According to HSE06, TiWPtAl3 in Amm2 has a volume per atom of 15.0 Å³ per atom.

At the r²SCAN with HSE06 band edges level, an O-site vacancy (VO) in tetragonal double perovskite WCaSr2O6 (site 4e, (x, y, z) = (0, 0, 0.27), μ limit with the lowest defect E_form) (remark: further charges may be stable; The perfect crystal gains by a distortion that a defect or a carrier set off in another calculation, so it is probably unstable at 0 K, and these numbers are for the undistorted form) shows a charge-state +2 formation energy (EF at the VB maximum) of -5.97 eV, a charge-state +1 formation energy (EF at the VB maximum) of -2.47 eV and a charge-state 0 formation energy (EF at the VB maximum) of 2.06 eV.

According to r²SCAN+rVV10, InAs2Se6 in C2/c has a Se 4p orbital occupancy per atom of 4.3 and an EF-referenced center of mass of the occupied Se 4p partial DOS of -2.85 eV.

According to r²SCAN, tetragonal intermetallic BaAu2ZnGa in I-4m2 has an unscreened Drude plasma energy of 4.69 eV, a lowest principal unscreened plasma frequency of 3.33 eV, a position of the lowest plasmon resonance of 9.69 eV, a localized surface plasmon resonance quality factor −ε1/ε2 at 633 nm of 0.48, an opaque-surface solar absorptance α_sol of 35 % and a daylight transmittance of a 10 nm film of 24 %.